Calculated properties

foordite SnNb2O6(100) on a palmierite-type Sr3V2O8(0001) substrate; r2SCAN+rVV10; ideal work of separation 0.94 J/m^2; minimum distance across the interface d_min 2.08 Å; interface dipole Δ 1.80 eV
SbSO (#139); HSE06; heat of formation -0.60 eV/atom
CdLiK2Br5 (#36); r2SCAN+rVV10; K 3p orbital occupancy per atom 6.0; band center ε_3p − E_VBM of occupied K states -11.67 eV; Cd 4d orbital occupancy per atom 10; band center ε_4d − E_VBM of occupied Cd states -7.02 eV; Br 4p orbital occupancy per atom 5.7; band center ε_4p − E_VBM of occupied Br states -1.06 eV
AlPtCoTi (#216); r2SCAN; Ti-3d N(E_F) per eV per Ti atom 0.41; Co-3d N(E_F) per eV per Co atom 0.096; Pt-5d N(E_F) per eV per Pt atom 0.087; Al-3p N(E_F) per eV per Al atom 0.087
Bi3Te2Se (P-3m1); r2SCAN+rVV10; solar absorptivity of the opaque material 43 %; daylight transmission at 10 nm thickness 8 %; hyperbolic window width 0.00 eV; ⟨ε_2^inter⟩ (800–2500 nm) 14
FeCu4ZnAl2 (P4/mmm); r2SCAN; Fe 3d orbital occupancy per atom 6.7; band center ε_3d − E_F of occupied Fe states -2.88 eV; Cu 3d orbital occupancy per atom 9.7; band center ε_3d − E_F of occupied Cu states -3.80 eV; Zn 3d orbital occupancy per atom 10; band center ε_3d − E_F of occupied Zn states -8.01 eV
Cd(SH)I (Pmn21); r2SCAN+rVV10; Cd 4d orbital occupancy per atom 10; band center ε_4d − E_VBM of occupied Cd states -7.95 eV; H 1s orbital occupancy per atom 0.5; band center ε_1s − E_VBM of occupied H states -5.14 eV; S 3p orbital occupancy per atom 4.9; band center ε_3p − E_VBM of occupied S states -3.02 eV
Mg2LaBa (#123); r2SCAN; V_zz at the Ba nucleus -4.27 ×10²¹ V/m²; η_Q(Ba) 0.00; Ba quadrupolar coupling magnitude 24.4 MHz; position of the highest-frequency peak in the barium NQR spectrum 12.2 MHz
CuPdEuP2 (#119); r2SCAN; CIELAB lightness L* 70; a* (CIELAB colour) 2; CIELAB b* (+ yellow, − blue) 2; metric chroma C*_ab 3
Sc3CoC4 (Immm); r2SCAN; V_zz at the Co nucleus 1.48 ×10²¹ V/m²; η_Q(Co) 0.28; Co quadrupolar coupling magnitude 15.0 MHz; position of the highest-frequency peak in the cobalt NQR spectrum 3.20 MHz; V_zz at the C nucleus 1.55 ×10²¹ V/m²; η_Q(C) 0.76
zinc azide (Zn(N3)2) (#14), (001) surface, outermost layer N, subsurface N, N (out of 3 N), N, 2 N (out of 3 N), Zn and N, from the bulk band edges; HSE06; surface EA 2.98 eV
CdMg3O4 (#44); r2SCAN; lowest Γ-point phonon frequency excluding acoustic modes (imaginary reported as negative) 127.0 cm^-1
GaMn2MoN (#123); r2SCAN; Mn quadrupolar coupling magnitude 52.6 MHz; position of the highest-frequency peak in the manganese NQR spectrum 15.6 MHz; V_zz at the Ga nucleus 3.41 ×10²¹ V/m²; η_Q(Ga) 0.62; Ga quadrupolar coupling magnitude 14.1 MHz; position of the highest-frequency peak in the gallium NQR spectrum 7.49 MHz
Ga2BeO4 (#122), temperature: 300; Boltzmann equation in PET-MAD, on a structure that the potential relaxed and DFT didn't; mean phonon thermal conductivity κ_ph at 300 K from the Peierls-Boltzmann equation with a learned interatomic potential 23.87 W/m-K; κ_ph at 300 K along the most thermally conductive direction, from the BTE using a machine learning potential (MLP) 25.84 W/m-K; lowest directional lattice thermal conductivity at 300 K from the Boltzmann transport equation with a machine-learning interatomic potential 22.88 W/m-K; κ_L anisotropy (max/min) at 300 K from the phonon BTE with an ML potential 1.13; mean lattice contribution to the thermal conductivity at 300 K with all elements monoisotopic (Boltzmann equation, machine-learnt potential) 24.34 W/m-K; mean ratio of phonon linewidth to phonon frequency at 300 K from the Boltzmann equation with MLIP force constants 0.62 %
HfCo2ZnO6 (#4); r2SCAN+U; volume per atom 10.1 Å³/atom
tetragonal ZrO2(100) on a tetragonal Ba2HfS4(001) substrate, coincidence cell 2; r2SCAN+rVV10; ideal work of separation 0.671 J/m^2; minimum distance across the interface d_min 2.67 Å; interface dipole Δ 0.453 eV
GaNi5Y12 (#71); r2SCAN (remark: metallic, and in good metals electrons carry most of the heat); ratio of bulk to shear moduli (K/G) 2.31; speed of sound (longitudinal) 4.14 km s⁻¹; transverse sound velocity 2.17 km s⁻¹; average acoustic velocity 2.42 km s⁻¹; Debye temperature 249 K; minimum lattice thermal conductivity 0.56 W/m-K
InPd8Ge2 (#12); r2SCAN; ⟨ε_2^inter⟩ (800–2500 nm) 39
Al2Y6C(111) slab (#225), 22.1 Å slab; r2SCAN; computed energy gap 0.00 eV
amorphous 80ZnO·12SnO2·8HfO2; r2SCAN+rVV10 (remark: a learned potential made the glass); amorphous limit of thermal conductivity (Cahill–Pohl) at 300 K 0.94 W/m-K; Cahill-Pohl minimum thermal conductivity at high temperature 1.1 W/m-K; longitudinal sound velocity 5.10 km s⁻¹; shear wave velocity 2.46 km s⁻¹
Ta2Cu3Tl3S8 (#5); r2SCAN+rVV10; ratio of bulk to shear moduli (K/G) 2.08; speed of sound (longitudinal) 2.62 km s⁻¹; transverse sound velocity 1.42 km s⁻¹; average acoustic velocity 1.58 km s⁻¹; Debye temperature 164 K; minimum lattice thermal conductivity 0.37 W/m-K
Ga2AgAsSe2 (#119), temperature: 600, carriers: electrons, doping: 19; r2SCAN; second-best-axis μ_n at 600 K computed with AMSET 647 cm2/V·s; fraction of electron scattering due to polar phonons in the pure crystal at 600 K 96 %; Fröhlich scattering rate for electrons in the pristine material at 600 K 32.3 per ps; AMSET-calculated mobility at 600 K for an electron concentration of 10¹⁹ cm⁻³ 286 cm2/V·s; electrical conductivity at an electron concentration of 10¹⁹ cm⁻³ and 600 K (AMSET) 459 S/cm; n-type PF_max at 600 K (AMSET, best axis) 6.8 μW/(cm K²)
Ir4HgBa3K8O16 (#5); r2SCANh; volume per atom 18.3 Å³/atom
LuRbS2(10-11) slab (#166), outermost layer a half-occupied layer of Rb, subsurface S; r2SCAN+rVV10; direction-averaged surface stress (tensile positive) 0.5 N/m